HSE06 hybrid DFT predicts that the Mn_Th defect in ThNI (No. 129) has a (+/0) CTL above the VBM of 0.16 eV, a (+/0) CTL below the CBM of 3.56 eV, a (0/-) CTL above the VBM of 0.24 eV, a (0/-) CTL below the CBM of 3.47 eV, a (-/2-) CTL above the VBM of 2.56 eV and a (-/2-) CTL below the CBM of 1.15 eV.
r2SCAN meta-GGA predicts that Mn3RuC (P-4m2) has a net spin moment of 0.00 Bohr magnetons per atom.
r2SCAN meta-GGA gives Ba₅Al₅Si (No. 187) a ρλ along the worst axis of 63.8 ×10⁻¹⁶ Ω m².
DD-RSH-CAM gives the Al_Be defect in Cu₂BeSiS₄ (No. 121) a (+/-) CTL above the VBM of 2.63 eV and a (+/-) CTL below the CBM of 0.66 eV.
r2SCAN meta-GGA predicts that Co₃RhSb₄ (No. 10) has a cobalt 3d occupation number per atom of 8.0, an EF-referenced center of mass of the occupied Co 3d partial DOS of -1.72 eV, a rhodium 4d occupation number per atom of 8.5, an EF-referenced center of mass of the occupied Rh 4d partial DOS of -2.96 eV, an antimony 5s occupation number per atom of 1.6 and an EF-referenced center of mass of the occupied Sb 5s partial DOS of -9.98 eV.
r²SCAN with HSE06 band edges predicts that the Al_Ge defect in topaz-type Al₂GeO₄F₂ (remark: further charges may be stable) has a 300 K emission peak width (FWHM) for capture of a CBM electron by the 0 charge state of 0.84 eV.
HSE06 hybrid DFT gives tetragonal CsAuCl₃ perovskite (No. 139) a computed VBM–CBM gap of 1.89 eV.
r²SCAN+U gives the (1-12) surface of Na4FeO4 (P-1) (ending in O (out of Na4O4) over Na (out of Na2FeO2), NaFeO2 (out of Na2FeO2), Na4O3 (out of Na4O4) and Na2FeO2) a computed surface bandgap Eg of 0.50 eV.